Simulation summary

- MnCo3Al2 (P4/mmm, tetragonal): GGA-PBEsol cell volume 67.28 Å³, number of formula units Z 1
- AlNb2Mo (Fm-3m): r²SCAN cell volume (16 atoms) 268.3 Å³
- Sr2Cu2NiO2S2 (I4/mmm, tetragonal): r²SCAN cell volume 277.9 Å³, number of formula units Z 2, volume per atom 15.44 Å³
- Hf3SeS5 (P31m, trigonal): rev-vdW-DF2 cell volume 199.0 Å³, number of formula units Z 1
- In5NSb4 (R3m, rhombohedral): GGA-PBEsol cell volume (hexagonal axes, 30 atoms) 914.7 Å³
- Mg15BAsS15 (R3m, rhombohedral): r2SCANh cell volume (hexagonal axes) 2112 Å³, number of formula units Z 3
- osbornite (TiN): LDA cell volume (8 atoms) 72.62 Å³
- AgZnNO4 (I-4, tetragonal): PBEsol+U cell volume (14 atoms) 166.4 Å³
- Ge3N4 (I-43d, cubic): SCAN cell volume (28 atoms) 315.0 Å³
- TaVGe (P4/nmm, tetragonal): r²SCAN cell volume 90.96 Å³, number of formula units Z 2
- RuCo5Ni (Cm, monoclinic): SevenNet-l3i5 (machine-learned potential) cell volume (14 atoms) 156.0 Å³, volume per atom 11.14 Å³
- KNO3 (R32, rhombohedral): vdW-DF-cx cell volume (hexagonal axes) 254.4 Å³, number of formula units Z 3, volume per atom 16.96 Å³
- Li2TaNbO6 (C2/c, monoclinic): MACE-MPA-0 (machine-learned potential) cell volume 505.9 Å³, number of formula units Z 4
- MnRu2Bi (Immm, orthorhombic): r²SCAN cell volume 127.0 Å³, number of formula units Z 2
- Ba4MgHgP4 (Cm, monoclinic): r2SCAN+rVV10 cell volume (20 atoms) 605.0 Å³
- Sn2Hg2STe2Se (Pm): rVV10 cell volume 232.4 Å³, number of formula units Z 1
- V5Mn5Si6 (P31m, trigonal): MACE-MPA-0 (machine-learned potential) (remark: not the ground state) cell volume (16 atoms) 199.2 Å³
- BaCaAg2Te2F2 (P4mm, tetragonal): r²SCAN cell volume 184.2 Å³, number of formula units Z 1, volume per atom 23.03 Å³
- CsRbSnI6 (P4/nmm): LDA cell volume 725.1 Å³, number of atoms in the cell 18
- CaScHf2N4 (Imma): PET-MAD-S 1.6 (machine-learned potential) cell volume (32 atoms) 388.7 Å³, volume per atom 12.15 Å³
- CaScPt2 (Amm2): SevenNet-l3i5 (machine-learned potential) cell volume 168.0 Å³, number of formula units Z 2
- TaNbPt2S6Se2 (Cm, monoclinic): GFN1-xTB (tight binding) (remark: doubtful: it relaxed to a cell whose proportions differ from the given one's by over 8%) cell volume (24 atoms) 406.9 Å³, volume per atom 16.95 Å³
- LaCoIrGe2 (I-4m2, tetragonal): HISS cell volume 176.3 Å³, number of formula units Z 2, volume per atom 17.63 Å³
- wurtzite ZnTe: PET-MAD-S 1.6 (machine-learned potential) cell volume (Z = 2) 114.1 Å³, volume per atom 28.52 Å³